Computed values

We ran DFT-r2SCAN on CaGe (Cmcm, No. 63) and found that its unit cell volume is 197.0 Å³, its number of formula units Z is 4 and its volume per atom is 24.62 Å³.

We ran DFT-PBE on PbSnSe₂ (R-3m, No. 166) and found that its cell volume V (hexagonal axes) is 345.8 Å³, its number of formula units Z is 3 and its volume per atom is 28.82 Å³.

When Mg3BN3 (R-3c) is calculated with DFT-r2SCAN, the unit cell volume (hexagonal axes, Z = 6) is 433.9 Å³ and the volume per atom is 10.33 Å³.

When Ta₂Re₄Mo (C2/m, No. 12) is calculated with DFT-HSE06, the volume of the unit cell is 218.0 Å³ and the number of formula units Z is 2.

We ran PET-OMat-S (machine-learned potential) on TiCrH (Amm2, No. 38) and found that its cell volume is 60.31 Å³ and its number of atoms in the cell is 6.

When HfNbO₄ (P-4m2, No. 115) is calculated with DFT-PBEsol, the cell volume V (6 atoms) is 63.44 Å³.

When TaNb2O3 (P42/mmc) is calculated with DFT-r2SCAN, the unit cell volume is 149.8 Å³ and the number of formula units Z is 2.

We ran DFT-r2SCAN on Ni₄In₂RhSbO₁₂ (R3, No. 146) and found that its unit cell volume (hexagonal axes, Z = 3) is 645.0 Å³.

When Ti2CAs (R3m) is calculated with mBEEF, the unit-cell volume (hexagonal axes, Z = 3) is 156.3 Å³.

We ran revPBE+D3 on B1 DyAs and found that its cell volume is 186.9 Å³ and its number of atoms in the cell is 8.

When MgNi3Sc4 (Im-3m) is calculated with DFT-HSE06, the unit cell volume (Z = 2) is 273.1 Å³.

When Ba₂Al (I4/mmm, No. 139) is calculated with r2SCAN+rVV10, the volume of the conventional unit cell (Z = 2) is 268.3 Å³.

We ran DFT-r2SCAN on Nd2Zr3N3 (P21/m) and found that its unit cell volume is 1398 Å³ and its number of formula units Z is 10.

We ran GFN1-xTB (tight binding) on Ti₄TaC₄ (I4/m, No. 87) and found that its volume of the conventional unit cell (18 atoms) is 183.4 Å³.

When C15 YbNi₂ is calculated with DFT-r2SCAN, the unit cell volume is 350.6 Å³, the number of formula units Z is 8 and the volume per atom is 14.61 Å³.

We ran DFT-PBEsol on AuMnSb (I-4m2) and found that its volume of the unit cell is 126.8 Å³, its number of formula units Z is 2 and its volume per atom is 21.14 Å³.

We ran DFT-r2SCAN on Sr2NF (R-3m) and found that its cell volume V (hexagonal axes, 12 atoms) is 226.1 Å³ and its volume per atom is 18.84 Å³.

When Ag₂HgSnS₃Se (Cm, No. 8) is calculated with SevenNet-0 (machine-learned potential), the volume of the conventional unit cell is 423.1 Å³, the number of atoms in the cell is 16 and the volume per atom is 26.44 Å³.

When C₆H₄F₈N₂O₆ (P-1, No. 2) is calculated with rVV10, the cell volume V (26 atoms) is 271.9 Å³.

We ran PET-OMAD-S (machine-learned potential) on AlGa₄Sb₂As₃ (Cm, No. 8) and found that its unit cell volume (20 atoms) is 498.7 Å³.

When BaCaPd₂O₆ (Amm2, No. 38) is calculated with DFT-PBEsol, the volume of the conventional unit cell (20 atoms) is 243.8 Å³.

We ran r2SCAN+U on Ac₂FeAlO₆ (Fm-3m, No. 225) and found that its unit cell volume (Z = 4) is 482.8 Å³.

We ran DFT-r2SCAN on Sc₃Fe₄Ge₄ (Immm, No. 71) and found that its cell volume (Z = 2) is 349.6 Å³ and its volume per atom is 15.89 Å³.

We ran r2SCAN+rVV10 on La₂PtP (R-3m, No. 166) and found that its unit-cell volume (hexagonal axes, Z = 3) is 325.2 Å³.